## AlGaBeTe$_4$ in I$\bar{4}$, No. 82, +1.6% biaxial strain in the (001) plane, other dimensions held
DFT (PBEsol) results
lowest q = 0 optical phonon frequency ν$_{opt}$ (minus sign if imaginary): 66.68 cm⁻¹

## KAgRbIrH6 in F-43m
hybrid DFT (HSE06) results
lowest q = 0 optical phonon frequency ν$_{opt}$ (minus sign if imaginary): -398.6 cm⁻¹

## Al$_2$W in Cmcm, No. 63, at 3 GPa
hybrid DFT (HSE06) results
lowest q = 0 optical phonon frequency ν$_{opt}$ (minus sign if imaginary): 131.7 cm⁻¹

## K2H2Se in C2/c, on the lattice of K2H2Te
DFT (r2SCAN) results
lowest q = 0 optical phonon frequency ν$_{opt}$ (minus sign if imaginary): -106.7 cm⁻¹

## HfZrSnSe6 in P312
PET-OMat-S+D3(BJ) (machine-learned potential) results
lowest q = 0 optical phonon frequency ν$_{opt}$ (minus sign if imaginary): 40.92 cm⁻¹

## Cd$_3$PBrI$_2$ in Pm, No. 6, +1.5% uniaxial strain along [010]
DFT (r2SCAN) results
lowest q = 0 optical phonon frequency ν$_{opt}$ (minus sign if imaginary): 23.55 cm⁻¹
mean high-frequency relative permittivity: 4.837
orientationally averaged refractive index in the long-wavelength limit: 2.199

## tetragonal GaAgS$_2$, +0.75% uniaxial strain along [001]
DFT (PBEsol) results
lowest q = 0 optical phonon frequency ν$_{opt}$ (minus sign if imaginary): 35.73 cm⁻¹

## Mg3Se2Te in Imm2
DFT (r2SCAN) results
lowest q = 0 optical phonon frequency ν$_{opt}$ (minus sign if imaginary): 62.90 cm⁻¹

## Ru$_3$Si in Fm$\bar{3}$m, No. 225
AM05 results
lowest q = 0 optical phonon frequency ν$_{opt}$ (minus sign if imaginary): 101.8 cm⁻¹

## LiAu$_3$Y$_4$ in P4/mmm, No. 123, +2.4% biaxial strain in the (001) plane
hybrid DFT (HSE06) results
lowest q = 0 optical phonon frequency ν$_{opt}$ (minus sign if imaginary): 34.50 cm⁻¹

## Sn$_2$Cu$_2$Ca in C2/m, No. 12
DFT (PBEsol) results
lowest q = 0 optical phonon frequency ν$_{opt}$ (minus sign if imaginary): 97.64 cm⁻¹

## MgSeF in C2/m, No. 12
DFT (r2SCAN) results
lowest q = 0 optical phonon frequency ν$_{opt}$ (minus sign if imaginary): 80.75 cm⁻¹